- orthorhombic Y2Ag2Al (Immm): r²SCAN quadrupole coupling size (Al) 3.16 MHz, highest NQR line (Al) 0.947 MHz
- CaZn2Ge2 (I4/mmm): r²SCAN quadrupole coupling size (Zn) 6.48 MHz, highest NQR line (Zn) 1.94 MHz, field gradient Vzz (Ge) 7.31 ×10²¹ V/m², field gradient's asymmetry (Ge) 0.00, quadrupole coupling size (Ge) 34.6 MHz, highest NQR line (Ge) 5.77 MHz
- tetragonal SrScS2F (P4/mmm): r²SCAN quadrupole coupling size (Sc) 9.26 MHz, highest NQR line (Sc) 1.98 MHz, field gradient Vzz (S) -0.78 ×10²¹ V/m², field gradient's asymmetry (S) 0.39, quadrupole coupling size (S) 1.30 MHz, highest NQR line (S) 0.667 MHz
- tetragonal SrCu4Au8 (I4/mmm): r²SCAN quadrupole coupling size (Cu) 15.4 MHz, highest NQR line (Cu) 8.17 MHz
- tetragonal SrNiAgGe2 (I-4m2): r²SCAN quadrupole coupling size (Ge) 33.6 MHz, highest NQR line (Ge) 5.55 MHz
- LaPdAg (Pnma): r²SCAN quadrupole coupling size (Pd) 183 MHz, highest NQR line (Pd) 49.8 MHz, field gradient Vzz (Ag) -1.72 ×10²¹ V/m², field gradient's asymmetry (Ag) 0.40
- orthorhombic BiCr2WO8 (Cmmm): r2SCAN+U quadrupole coupling size (Cr) 6.57 MHz, highest NQR line (Cr) 3.29 MHz, field gradient Vzz (W) 4.32 ×10²¹ V/m², field gradient's asymmetry (W) 0.92
- orthorhombic K2NaI3 (Immm): r2SCAN+rVV10 quadrupole coupling size (Na) 0.716 MHz, highest NQR line (Na) 0.378 MHz
- hexagonal Sc6GaSb2 (P-62m): r²SCAN quadrupole coupling size (Sb) 18.4 MHz, highest NQR line (Sb) 5.51 MHz
- orthorhombic MgGa3Al2 (Cmmm): r²SCAN quadrupole coupling size (Al) 1.03 MHz, highest NQR line (Al) 0.273 MHz
- orthorhombic CsRbAgCl4 (Cmcm): r2SCAN+rVV10 quadrupole coupling size (Rb) 1.46 MHz, highest NQR line (Rb) 0.730 MHz, field gradient Vzz (Ag) -5.55 ×10²¹ V/m², field gradient's asymmetry (Ag) 0.01
- tetragonal RbCrF3 perovskite: r2SCAN+U quadrupole coupling size (Cr) 15.5 MHz, highest NQR line (Cr) 7.77 MHz
- monoclinic CoPdSb6 (C2/m): r2SCAN+rVV10 quadrupole coupling size (Pd) 29.1 MHz, highest NQR line (Pd) 8.20 MHz
- orthorhombic Y2CoRuZn (Imm2): r²SCAN quadrupole coupling size (Zn) 23.2 MHz, highest NQR line (Zn) 6.47 MHz
- cubic Na3BiO3 (I-43m): r²SCAN quadrupole coupling size (Bi) 459 MHz, highest NQR line (Bi) 76.5 MHz, field gradient Vzz (O) 7.94 ×10²¹ V/m², field gradient's asymmetry (O) 0.03, quadrupole coupling size (O) 4.91 MHz, highest NQR line (O) 1.47 MHz
- CaPtGa (P63/mmc): r²SCAN quadrupole coupling size (Ga) 65.5 MHz, highest NQR line (Ga) 32.8 MHz